First-principles data

DFT-r2SCAN run on Ni2CuZn5 (I4/mmm) finished: Cu–Zn nearest-neighbor distance = 2.57 Å, Ni–Zn nearest-neighbor distance = 2.57 Å, shortest Zn–Zn bond length = 2.57 Å
r²SCAN+rVV10 run on 1T-CrTe2 (P-3m1) finished: Cr–Te nearest-neighbor distance = 2.70 Å
DFT-r2SCAN run on Sn6InNi4 (#121) finished: Ni–Sn nearest-neighbor distance = 2.52 Å, In–Sn nearest-neighbor distance = 3.11 Å
DFT-r2SCAN run on TaNiB (Pnma) finished: Ni–B nearest-neighbor distance = 2.13 Å, Ta–B nearest-neighbor distance = 2.39 Å
DFT-r2SCAN run on Al2CoZr6 (#189) finished: Zr–Co nearest-neighbor distance = 2.58 Å, Zr–Al nearest-neighbor distance = 2.94 Å
r²SCAN+rVV10 run on HgTlPS4 (#11) finished: P–S nearest-neighbor distance = 2.00 Å, Hg–S nearest-neighbor distance = 2.44 Å, Tl–S nearest-neighbor distance = 3.28 Å
r²SCAN+rVV10 run on ScCuCs2Cl6 (#225) finished: Sc–Cl nearest-neighbor distance = 2.50 Å, Cu–Cl nearest-neighbor distance = 2.54 Å, Cs–Cl nearest-neighbor distance = 3.57 Å
r²SCAN+rVV10 run on In2NiTe4 (#1) finished: Ni–Te nearest-neighbor distance = 2.54 Å, In–Te nearest-neighbor distance = 2.80 Å
r²SCAN+rVV10 run on Sc6BeBr10 (#2) finished: Be–Sc nearest-neighbor distance = 2.44 Å, Sc–Br nearest-neighbor distance = 2.63 Å
r²SCAN+rVV10 run on Sn2NpRb3Te6 (#12) finished: Np–Te nearest-neighbor distance = 3.06 Å, Sn–Te nearest-neighbor distance = 3.13 Å, Rb–Te nearest-neighbor distance = 3.62 Å
DFT-r2SCAN run on Al3Ag7Y2 (#10) finished: Ag–Al nearest-neighbor distance = 2.65 Å, shortest Al–Al bond length = 2.71 Å, Y–Ag nearest-neighbor distance = 3.10 Å
DFT-r2SCAN run on NpMnMg2O8 (#65) finished: Mn–O nearest-neighbor distance = 1.78 Å, Np–O nearest-neighbor distance = 1.92 Å, Mg–O nearest-neighbor distance = 2.03 Å